Calculated properties

Formula & Symmetry & System & Theory & Remark & Result \\
\hline
WAl5 & R32 & +1% biaxial strain in the (10-10) plane & PBEsol & - & N(E) within ~0.2 eV of E$_F$ 0.269 states/eV per atom; strain energy per atom 2.638 meV/atom; average in-plane normal stress (+ tensile, − compressive) 2.884 GPa \\
AlTaO$_4$ & Pnc2 & - & r²SCAN & signs depend on the cell's orientation & lattice contribution to the linear electro-optic coefficient r$_{33}$ 4.40 pm/V; lattice contribution to the linear electro-optic coefficient r$_{51}$ 2.34 pm/V; lattice contribution to the linear electro-optic coefficient r$_{13}$ 1.38 pm/V; lattice contribution to the linear electro-optic coefficient r$_{42}$ 1.33 pm/V; lattice contribution to the linear electro-optic coefficient r$_{23}$ 0.65 pm/V \\
Ba$_4$ZrV$_3$O$_{12}$ & C2 & - & r2SCAN+U & - & conduction-band density-of-states effective mass 3.4 m_e; conduction band effective density of states N$_c$ at 300 K 1.6e+20 cm⁻³; energy separation to the next conduction band of the same spin 0.07 eV; hole effective mass m$_p$* 12 m_e; m$_h$* (DOS) 10 m_e; valence band effective density of states N$_v$ at 300 K 8.4e+20 cm⁻³ \\
Rb$_2$MgSnTe$_4$ & I$\bar{4}$2m & - & r2SCAN+rVV10 & - & Mg NQCC (absolute value) 2.29 MHz; highest pure quadrupole resonance frequency of magnesium 0.688 MHz; V$_{zz}$ at the Sn nucleus -1.58 ×10²¹ V/m²; quadrupole asymmetry parameter for tin 0.00; V$_{zz}$ at the Te nucleus 50.2 ×10²¹ V/m²; quadrupole asymmetry parameter for tellurium 0.33 \\
La$_2$Co$_2$Ge$_2$C & C2/m & - & r²SCAN & - & density of electronic states at ε$_F$ 0.48 per eV per atom \\
KZnGaAl2P4 & P3m1 & - & PBEsol & - & average volume per atom 21 Å^3/atom \\
FrReF$_6$ & R$\bar{3}$m & - & r²SCAN & - & V$_{zz}$ at the Fr nucleus 9.26 ×10²¹ V/m²; quadrupole asymmetry parameter for francium 0.44; V$_{zz}$ at the Re nucleus -30.4 ×10²¹ V/m²; quadrupole asymmetry parameter for rhenium 0.96; Re NQCC (absolute value) 1425 MHz; highest pure quadrupole resonance frequency of rhenium 380 MHz \\
CaLa$_2$Si$_2$ & P4/mbm & - & r²SCAN & - & V$_{zz}$ at the Ca nucleus 1.01 ×10²¹ V/m²; quadrupole asymmetry parameter for calcium 0.00; Ca NQCC (absolute value) 0.999 MHz; highest pure quadrupole resonance frequency of calcium 0.214 MHz; V$_{zz}$ at the La nucleus 10.0 ×10²¹ V/m²; quadrupole asymmetry parameter for lanthanum 0.39 \\